Within r²SCAN+rVV10, Ba₂Sr₂P₂O in No. 139 is found to have a volume of 28.1 Å³/atom.
BaSrAgIn in Amm2 was studied in r2SCAN, where its width of hyperbolic range equals 0.00 eV and its mean interband ε2 from 800 to 2500 nm equals 26.
VWRhAg in Pmmm was studied in PBEsol, where its transverse speed of sound in a polycrystal equals 2.872 km/s and its elastic Debye temperature equals 392.9 K.
Within TPSS, WSi7C8 in P3m1 is found to have a density of states within about 0.4 eV of the Fermi level of 0.121 states/eV per atom.
C₂₀H₁₈ in No. 5 was studied in HSE06+D3, where its theoretical smallest direct gap equals 4.154 eV.
MoFe5 in C2/m (on the lattice of MoCr5) was studied in r2SCAN (remark: doubtful), where its lowest optical phonon at the zone centre (negative if imaginary) equals 169.2 cm⁻¹.
HfTiPd2 in P4/mmm was studied in r2SCAN, where its resistivity times mean free path along worst axis equals 14.3 ×10⁻¹⁶ Ω m².
Within r2SCAN, Y5AgZn2 in I4/mcm is found to have a plasma frequency of 2.03 eV, a rms Fermi velocity of 2.14 ×10⁵ m/s, a resistivity times mean free path of 28.2 ×10⁻¹⁶ Ω m², a lowest plasma frequency of 1.94 eV, a highest plasma frequency of 2.07 eV and a resistivity times mean free path along best axis of 27.9 ×10⁻¹⁶ Ω m².
Zr₂AuGa₃ in No. 166 was studied in MN12-SX, where its density of states within about 0.2 eV of the Fermi level equals 0.318 states/eV per atom.
Within r2SCAN, SrGeSO₆ in No. 149 is found to have a static permittivity of 9.9.
LaAgOS in No. 54 was studied in r²SCAN shifted to the HSE06 gap, where its refractive index at long wavelengths equals 2.45, its electronic permittivity equals 6.02, its refractive index at 589 nm equals 2.60, its birefringence at long wavelengths equals 0.035, its birefringence at 589 nm equals 0.044 and its Abbe number equals 13.
Pmmn Cu3Sn(001) on P6/mmm NdGa2(10-11) was studied in r²SCAN+rVV10, where its work of separation equals 2.08 J/m², its shortest distance across equals 2.38 Å and its contact potential equals 0.61 eV.
RuI₃Br in No. 11 was studied in r²SCAN+rVV10, where its energy of formation equals -0.16 eV/atom.
SiBr₂Cl₂ in No. 15 was studied in r²SCAN+rVV10, where its energy above hull equals 9 meV/atom, its cohesive energy equals 3.27 eV/atom and its density equals 2.82 g/cm³.
Within r²SCAN+rVV10 with HSE06 band edges, a P-on-S substitution in ottemannite Sn₂S₃ (Wyckoff position 4c at (0.02, 0.25, 0.39), growth conditions giving the defect its lowest formation energy) (remark: further charges may be stable) is found to have a formation energy with Fermi level in mid gap of 0.79 eV.
BiOBr monolayer/TaSe₂ was studied in r²SCAN+rVV10, where its unrelaxed work of separation equals 0.228 J/m², its spacing equals 3.408 Å and its work function of the contact equals 5.602 eV.